rhombohedral Ag2PdCl6 (space group R-3) | DFT-LDA | conventional cell volume (hexagonal axes, Z = 3): 551.3 Å³
tetragonal Zr3In2Ga (space group P4/mmm) | PET-OMAD-S (machine-learned potential) | volume of the unit cell: 121.0 Å³ | number of formula units Z: 1 | volume per atom: 20.16 Å³
tetragonal TiV2Sb (space group P42/mmc) | rev-vdW-DF2 | unit cell volume (Z = 2): 126.6 Å³
monoclinic Mg5AsP7 (space group Cm) | DFT (PBEsol) | unit cell volume: 476.9 Å³ | number of atoms in the cell: 26 | volume per atom: 18.34 Å³
MgIrAl2 (space group P42/mnm) | HSE06 hybrid DFT | unit cell volume (16 atoms): 285.4 Å³
tetragonal NaLi2PdAu2 (space group P4/mmm) | r2SCAN meta-GGA | volume of the unit cell: 94.02 Å³ | number of atoms in the cell: 6
hexagonal RbZnP (space group P63/mmc) | DFT-LDA | cell volume V (6 atoms): 146.2 Å³
tetragonal CuInTe2 (space group I-42d) | revPBE+D3 | volume of the conventional unit cell: 471.4 Å³ | number of atoms in the cell: 16
trigonal Cs2PbCl6 (space group P-3m1) | r2SCAN meta-GGA | unit cell volume (Z = 1): 289.4 Å³ | volume per atom: 32.16 Å³
Mg4LaAl3 (space group P4/mmm) | HSE06 hybrid DFT | volume of the conventional unit cell (Z = 1): 192.8 Å³ | volume per atom: 24.09 Å³
Sc3Al5O12 (space group R3) | HSE06 hybrid DFT | unit cell volume (hexagonal axes): 569.4 Å³ | number of atoms in the cell: 60
monoclinic PbSi3Ge4 (space group Cm) | PET-MAD-S 1.6 (machine-learned potential) | volume of the conventional unit cell (Z = 2): 379.4 Å³
trigonal BaCaIrZn6 (space group P3m1) | r2SCAN+SOC | cell volume (9 atoms): 178.5 Å³ | volume per atom: 19.83 Å³
orthorhombic Fe3CoPtNi (space group Amm2) | EAM (force field) | unit cell volume (12 atoms): 139.3 Å³
orthorhombic GaSb (space group Cmc21) | HSE06 hybrid DFT | volume of the conventional unit cell: 231.3 Å³ | number of atoms in the cell: 8
rhombohedral IrNiSi4 (space group R-3m) | OFR2 | unit-cell volume (hexagonal axes): 255.1 Å³ | number of atoms in the cell: 18
fcc Ir (space group Fm-3m) | RPBE | unit cell volume: 58.68 Å³ | number of atoms in the cell: 4
tetragonal TaNb9 (space group P4/mmm) | r2SCAN meta-GGA | unit-cell volume: 180.0 Å³ | number of formula units Z: 1
orthorhombic Sc2Ga3AlN6 (space group Cmmm) | DFT (PBEsol) | conventional cell volume (Z = 2): 239.2 Å³
cubic K3TeH (space group Pm-3m) | DFT-LDA | conventional cell volume (Z = 1): 138.2 Å³
C11b NbSi2 | r2SCAN meta-GGA | unit cell volume (6 atoms): 87.91 Å³
tetragonal MgZn2CrN4 (space group I-42m) | r2SCAN meta-GGA | cell volume V: 183.2 Å³ | number of formula units Z: 2 | volume per atom: 11.45 Å³
orthorhombic In4S2SeTe3 (space group Imm2) | MACE-MPA-0 (machine-learned potential) | unit cell volume: 550.2 Å³ | number of formula units Z: 2
tetragonal Pd9Bi2Te (space group P4/mmm) | r2SCAN meta-GGA | unit cell volume: 205.7 Å³ | number of formula units Z: 1
CaPdCl6 (space group P-31c) | r2SCAN+rVV10 | unit cell volume: 412.5 Å³ | number of atoms in the cell: 16 | volume per atom: 25.78 Å³
orthorhombic Rh2Ir (space group Cmcm) | r2SCAN meta-GGA | unit cell volume: 166.3 Å³ | number of formula units Z: 4
triclinic CoMoCl5 (space group P-1) | r2SCAN+rVV10 | unit cell volume (14 atoms): 323.5 Å³
rhombohedral TiMoZrS3Se3 (space group R3) | r2SCAN+D3(BJ) | unit cell volume (hexagonal axes): 577.1 Å³ | number of atoms in the cell: 27
tetragonal TiMoAl6 (space group P4/mmm) | r2SCAN meta-GGA | unit cell volume (8 atoms): 121.1 Å³
monoclinic PtPdNi2Si2Ge2 (space group Pm) | DFT (PBEsol) | unit cell volume: 111.7 Å³ | number of atoms in the cell: 8 | volume per atom: 13.96 Å³
orthorhombic Na2AgAlAs2 (space group Ibam) | HSE06 hybrid DFT | volume of the conventional unit cell: 511.2 Å³ | number of atoms in the cell: 24 | volume per atom: 21.30 Å³
elpasolite Cs2KScCl6 | r2SCAN meta-GGA | unit-cell volume: 1301 Å³ | number of atoms in the cell: 40